Simulation summary

Crystal  Space group  Case  Functional  Remark  Result
P4Ru6Sc  P-6m2  -  r²SCAN  -  root-mean-square displacement of Sc along one axis at 0 K 0.050 Å; root-mean-square displacement of Ru along one axis at 0 K 0.032 Å; root-mean-square displacement of P along one axis at 0 K 0.043 Å
AuInPd2  P4/mmm  -  PBEsol  -  Debye temperature from elastic constants 282.8 K
K4Np3S8Ti  R-3m  -  r²SCAN+rVV10  -  volume magnetization μ0M 0.37 T; spin polarisation at the Fermi level 100 %
BaTa2O6  P-31m  -  LDA  -  ΔEf -3.3 eV atom⁻¹
Ni3O7Zn  R-3  -  r²SCAN+U  -  ΔEf -0.9 eV atom⁻¹
Cu (001)/AlF3 (11−20)  -  -  r²SCAN+rVV10  this method failed a lab check: a work of adhesion's change between two substrates  ideal work of separation 0.300 J m⁻²; Wad (capped at 2γ_metal) 0.305 J m⁻²; contact angle 148 degrees
BiCs2F6  Fm-3m  (111) slab, t_film = 21.5 Å  HSE06  -  computed band gap 0.0 eV
LaMn2  Fd-3m  -  r²SCAN+rVV10  not the ground state  computed band gap 0.0 eV